niobium phosphide (#109); PBE; conventional cell volume: 127.9 Å³; number of formula units Z: 4
ZrTi2S5Se (P3m1); LDA; conventional cell volume (9 atoms): 171.0 Å³
β-brass (CuZn) (#221); rev-vdW-DF2; conventional cell volume (Z = 1): 25.56 Å³
C12In7Nb12Ta12 (#187); r2SCAN; conventional cell volume: 650.2 Å³; number of formula units Z: 1
TaCl4 (C2/m); revPBE; conventional cell volume: 829.0 Å³; number of formula units Z: 4
Co3Fe2Ga (#12); PBEsol; conventional cell volume: 133.7 Å³; number of formula units Z: 2
BCu2GaTe4 (#82); PET-MAD-S 1.6 (machine-learned potential); conventional cell volume (Z = 2): 391.9 Å³
CdHgSTe (#156); r2SCAN; conventional cell volume (4 atoms): 122.0 Å³; volume per atom: 30.50 Å³
Ca3STe2 (P-3m1); PET-OMat-S (machine-learned potential); conventional cell volume (Z = 1): 176.3 Å³
MnO6RuY2 (#225); CHGNet 0.3.0 (machine-learned potential); conventional cell volume: 475.3 Å³; number of formula units Z: 4
SbTeTi (#71); PET-MAD-S 1.6 (machine-learned potential); conventional cell volume: 282.5 Å³; number of atoms in the cell: 12
Cl4MoN4Ta4 (#156); rev-vdW-DF2; conventional cell volume: 217.5 Å³; number of formula units Z: 1; volume per atom: 16.73 Å³